Computed values

Ti6AgAu (space group Pm-3) by r2SCAN meta-GGA → conventional cell volume 132.6 Å³, number of formula units Z 1
Zn5Co2Y (space group Immm, orthorhombic) by r2SCAN meta-GGA → conventional cell volume (Z = 2) 251.7 Å³
GaInSSe (space group R3m, rhombohedral) by DFT-LDA → conventional cell volume (hexagonal axes) 288.5 Å³, number of formula units Z 3
RhLi (space group P-6m2, hexagonal) by r2SCAN meta-GGA → conventional cell volume (2 atoms) 26.34 Å³
BiSAt (space group P21/m) by HSE06+D3(BJ) → conventional cell volume (Z = 2) 201.8 Å³, volume per atom 33.63 Å³
Zn2LiCsP2 (space group P-3m1, trigonal) by DFT (PBEsol) → conventional cell volume 122.6 Å³, number of atoms in the cell 6
Cs2HfTe3O12 (space group R-3m) by r2SCAN meta-GGA → conventional cell volume (hexagonal axes) 827.8 Å³, number of atoms in the cell 54, volume per atom 15.33 Å³
GaHgTeI (space group P3m1, trigonal) by HSE06+D3 → conventional cell volume (4 atoms) 135.7 Å³, volume per atom 33.93 Å³